DFT results

Compound, Space group, Method, Bulk modulus [GPa]
SrGa4O7, P63/m, r2SCAN, 148
SrNb4O8, #8, r2SCAN, 167
VAl2, #65, PBEsol, 131
BiThTe, P4/nmm, r²SCAN+rVV10, 73
CuBe3AlO5, #156, r2SCAN, 209
Ag8In, #139, r2SCAN, 99
MgMnTe4, #14, r²SCAN+rVV10, 45
LuNiSi2, #63, r2SCAN, 138